Formula & Space group & Case & Method & Remark & Cleavage energy [J/m2] \\
\hline
ZrSSe & Pmn2_1, no. 31 & 2D sheet, 1 layer & r²SCAN+D3(BJ)-ATM & - & 0.25 \\
HfZr2S6 & P-31m, no. 162 & 2D sheet, 3 layers & r²SCAN+D3(BJ) & - & 0.35 \\
WMo2ReS8 & Cm, no. 8 & 2D sheet, 2 layers & rev-vdW-DF2 & - & 0.42 \\
CaTlSCl & R3m & sheet, 2 layers & r²SCAN+rVV10 & - & 0.48 \\
SnPtSe4 & C2/m, no. 12 & 2D sheet, 1 layer & r²SCAN+rVV10 & - & 0.29 \\
YFBr2 & Immm, no. 71 & 2D sheet, 4 layers & HSE06+D3 & - & 0.13 \\
NaAlP2Se6 & C2, no. 5 & 2D sheet, 1 layer & MACE-MPA-0+D3(BJ) (machine-learned potential) & - & 0.28 \\
InGa3Se3S & Pm, no. 6 & 2D sheet, 2 layers & PET-OMat-S+D3(BJ) (machine-learned potential) & - & 0.32 \\
alpha-magnesium chloride & R-3m, no. 166 & 2D sheet, 2 layers & r²SCAN+D3(BJ) & - & 0.21 \\
CoAsO4 & C2/m, no. 12 & 2D sheet, 4 layers & r²SCAN+D3(BJ) & - & 0.37 \\
PdCuBr6 & C2/m & sheet, 1 layer & rVV10 & - & 0.34 \\
MnGeSe4 & P2/m, no. 10 & 2D sheet, 1 layer & r²SCAN+rVV10 & - & 0.29 \\
Zr2TiSn2Se10 & C2/m, no. 12 & 2D sheet, 1 layer & r²SCAN+D3(BJ) & - & 0.33 \\
WMoS4 & Cmm2, no. 35 & 2D sheet, 4 layers & PET-MAD-S 1.6+D3(BJ) (machine-learned potential) & - & 0.57 \\
FeCuO & P4/nmm, no. 129 & 2D sheet, 2 layers & LDA & not the ground state & 1.00 \\
SbSeCl & R-3m, no. 166 & 2D sheet, 1 layer & SevenNet-0+D3(BJ) (machine-learned potential) & - & 0.28 \\
Hf3TaSe8 & P2/m & sheet, 2 layers & r²SCAN+D3(BJ) & - & 0.39 \\
Al2Se3 & P3m1 & sheet, 3 layers & r²SCAN+D3(BJ) & - & 0.55 \\
WReS4 & Cm, no. 8 & 2D sheet, 1 layer & rev-vdW-DF2 & - & 0.41 \\
AlPSe3 & R3 & sheet, 1 layer & rVV10 & - & 0.36 \\
ZrTiSe2Te2 & Pm, no. 6 & 2D sheet, 2 layers & r²SCAN+D3(BJ) & - & 0.38 \\
HfZrS4 & C2/c, no. 15 & 2D sheet, 1 layer & HSE06+D3 & - & 0.24 \\
HfZrVS6 & R3, no. 146 & 2D sheet, 2 layers & rVV10 & - & 0.42 \\
Hf2TiS5Se & Cm & sheet, 2 layers & rVV10 & - & 0.41 \\